Calculated properties

formula  space group  method  result
C32H22CuF2N6S4  C2/m  r²SCAN+rVV10  mean atoms-in-molecules (AIM) charge on Cu 0.69 e; mean atoms-in-molecules (AIM) charge on C 0.22 e; mean atoms-in-molecules (AIM) charge on N -1.32 e; mean atoms-in-molecules (AIM) charge on H 0.11 e; mean atoms-in-molecules (AIM) charge on S -0.17 e; mean atoms-in-molecules (AIM) charge on F -0.69 e
K2NaCrF6  Fm-3m  r²SCAN+U  mean atoms-in-molecules (AIM) charge on K 0.90 e; mean atoms-in-molecules (AIM) charge on Na 0.90 e; mean atoms-in-molecules (AIM) charge on Cr 2.04 e; mean atoms-in-molecules (AIM) charge on F -0.79 e
Ru4CrHf5  Pmma  DFT (r2SCAN)  mean atoms-in-molecules (AIM) charge on Hf 1.45 e; mean atoms-in-molecules (AIM) charge on Cr -0.79 e; mean atoms-in-molecules (AIM) charge on Ru -1.61 e
Sc4FeIr3  I4/mmm  DFT (r2SCAN)  mean atoms-in-molecules (AIM) charge on Sc 1.58 e; mean atoms-in-molecules (AIM) charge on Fe -0.62 e; mean atoms-in-molecules (AIM) charge on Ir -1.90 e
HfK4Se4  P42/nmc  r²SCAN+rVV10  mean atoms-in-molecules (AIM) charge on K 0.81 e; mean atoms-in-molecules (AIM) charge on Hf 1.93 e; mean atoms-in-molecules (AIM) charge on Se -1.29 e
Fe4VTi  F-43m  DFT (r2SCAN)  mean atoms-in-molecules (AIM) charge on Ti 1.32 e; mean atoms-in-molecules (AIM) charge on V 0.84 e; mean atoms-in-molecules (AIM) charge on Fe -0.54 e
C11H15N3O7  P-1  r²SCAN+rVV10  mean atoms-in-molecules (AIM) charge on C 0.34 e; mean atoms-in-molecules (AIM) charge on H 0.16 e; mean atoms-in-molecules (AIM) charge on O -0.81 e; mean atoms-in-molecules (AIM) charge on N -0.15 e
NaTiO5P  Pna21  DFT (r2SCAN)  mean atoms-in-molecules (AIM) charge on Na 0.92 e; mean atoms-in-molecules (AIM) charge on Ti 2.39 e; mean atoms-in-molecules (AIM) charge on P 3.89 e; mean atoms-in-molecules (AIM) charge on O -1.44 e
Al2LiBr8  C2/m  r²SCAN+rVV10  mean atoms-in-molecules (AIM) charge on Li 0.91 e; mean atoms-in-molecules (AIM) charge on Al 2.36 e; mean atoms-in-molecules (AIM) charge on Br -0.70 e
AlGaZn  C2/m  DFT (r2SCAN)  mean atoms-in-molecules (AIM) charge on Zn -0.26 e; mean atoms-in-molecules (AIM) charge on Ga -0.41 e; mean atoms-in-molecules (AIM) charge on Al 0.67 e
ZnIrLa  Pnma  DFT (r2SCAN)  mean atoms-in-molecules (AIM) charge on La 1.43 e; mean atoms-in-molecules (AIM) charge on Ir -1.54 e; mean atoms-in-molecules (AIM) charge on Zn 0.11 e
ScRuP  P-62m  DFT (r2SCAN)  mean atoms-in-molecules (AIM) charge on Sc 1.61 e; mean atoms-in-molecules (AIM) charge on Ru -0.48 e; mean atoms-in-molecules (AIM) charge on P -1.13 e
PaSe2S  P21/m  r²SCAN+rVV10  mean atoms-in-molecules (AIM) charge on Pa 2.19 e; mean atoms-in-molecules (AIM) charge on Se -0.55 e; mean atoms-in-molecules (AIM) charge on S -1.09 e
Ca3Mg2Al  Cmmm  DFT (r2SCAN)  mean atoms-in-molecules (AIM) charge on Ca 1.23 e; mean atoms-in-molecules (AIM) charge on Mg -0.84 e; mean atoms-in-molecules (AIM) charge on Al -2.00 e
Ni5Cu6  C2/m  DFT (r2SCAN)  mean atoms-in-molecules (AIM) charge on Ni -0.03 e; mean atoms-in-molecules (AIM) charge on Cu 0.03 e
Fe8As  I4/mmm  DFT (r2SCAN)  mean atoms-in-molecules (AIM) charge on Fe 0.09 e; mean atoms-in-molecules (AIM) charge on As -0.73 e
Ga6V5Ta  P2/m  DFT (r2SCAN)  mean atoms-in-molecules (AIM) charge on Ta 0.43 e; mean atoms-in-molecules (AIM) charge on V 0.67 e; mean atoms-in-molecules (AIM) charge on Ga -0.63 e
NbBr3  P-1  r²SCAN+rVV10  mean atoms-in-molecules (AIM) charge on Nb 1.57 e; mean atoms-in-molecules (AIM) charge on Br -0.52 e
KNbO7Se2  Cmc21  r²SCAN+rVV10  mean atoms-in-molecules (AIM) charge on K 0.88 e; mean atoms-in-molecules (AIM) charge on Nb 2.90 e; mean atoms-in-molecules (AIM) charge on Se 2.14 e; mean atoms-in-molecules (AIM) charge on O -1.15 e
HfCs2IBr5  I4mm  r²SCAN+rVV10  mean atoms-in-molecules (AIM) charge on Cs 0.86 e; mean atoms-in-molecules (AIM) charge on Hf 2.29 e; mean atoms-in-molecules (AIM) charge on I -0.62 e; mean atoms-in-molecules (AIM) charge on Br -0.68 e
NaIn2VF6  R-3m  r²SCAN+U  mean atoms-in-molecules (AIM) charge on Na 0.91 e; mean atoms-in-molecules (AIM) charge on In 0.94 e; mean atoms-in-molecules (AIM) charge on V 2.11 e; mean atoms-in-molecules (AIM) charge on F -0.82 e
MgRhGe4  I4/mcm  DFT (r2SCAN)  mean atoms-in-molecules (AIM) charge on Mg 1.62 e; mean atoms-in-molecules (AIM) charge on Rh -0.91 e; mean atoms-in-molecules (AIM) charge on Ge -0.18 e
Au3La5  P63/mcm  DFT (r2SCAN)  mean atoms-in-molecules (AIM) charge on La 1.11 e; mean atoms-in-molecules (AIM) charge on Au -1.86 e
SnYSi  Cmcm  DFT (r2SCAN)  mean atoms-in-molecules (AIM) charge on Y 1.61 e; mean atoms-in-molecules (AIM) charge on Sn -0.53 e; mean atoms-in-molecules (AIM) charge on Si -1.08 e